Computed values

With r²SCAN on a learned potential's paths, we obtain for Mg vacancy (Va_Mg) diffusion in ilmenite-type MgTiO3 (ion charge: 2, path: the easiest) a migration energy of 1.12 eV. With HSE06, we obtain for H vacancy (Va_H) diffusion in lithium hydride (LiH) (rock-salt, q=+1) an E_m (shortest jump, 2.83 Å) of 0.54 eV. With HSE06, we obtain for interstitial Pd diffusion in lanthanum aluminum oxide (LaAlO3) (R-3c, rhombohedral) (rhombohedral, q=+2) a 3D migration barrier of 3.35 eV. Calculations on Mg vacancy (Va_Mg) diffusion in rutile MgF2 (ion charge: 2, path: the easiest) with r²SCAN on a learned potential's paths yield a migration energy of 1.12 eV. With RPA+ on r²SCAN's orbitals, we obtain for interstitial Cu diffusion in calcium fluoride (CaF2) (fluorite-type, q=+1) (remark: this method missed its lab check) a 3D migration barrier of 1.56 eV. With r²SCAN+rVV10 on a learned potential's paths, we obtain for In migration by the vacancy mechanism in luzonite-type In3GaAs4 (P-43m) (charge: 3, path: the easiest) a migration energy of 1.58 eV. Calculations on interstitial Ru diffusion in zinc telluride (ZnTe) (zinc-blende, q=0, unpaired electrons: 2) with r2SCAN (remark: The search reached its limit of time before it had tried every likely hop, so a lower path is likelier than usual; this method missed its lab check) yield a 3D migration barrier of 0.79 eV. Calculations on B migration by the vacancy mechanism in CoSi2 (Fm-3m) (fluorite-type, on Si's site, paired with a vacancy of Si) with r2SCAN yield a 3D migration barrier of 1.42 eV and a highest transition state energy for dopant hopping of 1.42 eV. Calculations on Ti migration by the vacancy mechanism in Co (P63/mmc) (hcp, on Co's site, paired with a vacancy of Co) with r2SCAN (remark: In r2SCAN this host's supercell distorts by itself, as its close-packed layers shift by about 0.02 Å into pairs, which gains about 0.3 eV) yield a 3D migration barrier of 0.92 eV and an activation energy for diffusion of 2.57 eV. When Co (phase not stated) is measured, the activation energy of diffusion is 280.5 kJ/mol (for Ti, 1173 to 1413 K, chemical diffusion, 4-8 at% Ti). Calculations on interstitial B diffusion in yttrium fluoride (YF3) (orthorhombic, q=+3) with r2SCAN (remark: this method missed its lab check) yield a [0 1 0] migration barrier of 1.24 eV. With HSE06, we obtain for interstitial Mg diffusion in aluminum arsenide (AlAs) (F-43m, cubic) (zinc-blende, q=+2) a 3D migration barrier of 1.04 eV. Calculations on interstitial Mo diffusion in GeO2 (P3121, trigonal) (α-quartz, q=+2, unpaired electrons: 2) with r2SCAN yield a [0 0 1] migration barrier of 1.26 eV and an upper bound on the 3D migration barrier of 1.37 eV. Calculations on interstitial H diffusion in BAs (zinc-blende, q=+1) with RPA+ on r²SCAN's orbitals (remark: this method missed its lab check) yield a 3D migration barrier of 0.73 eV. Calculations on interstitial O diffusion in Si (diamond-cubic, q=0) with CCSD(T) embedded in RPA+ (remark: At the highest saddle the closed shell isn't the lowest electronic state; In earlier runs, with structures that HSE06 relaxed itself, its barrier was 2.77 eV, so r2SCAN's may not suit this or the later methods; The program warned of gap_may_close) yield a 3D migration barrier of 2.67 eV. Calculations on interstitial S diffusion in SiC (F-43m, cubic) (3C, q=+2) with r2SCAN yield a 3D migration barrier of 2.47 eV. Calculations on Fe migration by the interstitial mechanism in Ga2O3 (β-phase, charge +3, unpaired electrons: 5) with RPA+ on r²SCAN's orbitals (remark: this method missed its lab check) yield a [0 1 0] migration barrier of 0.68 eV.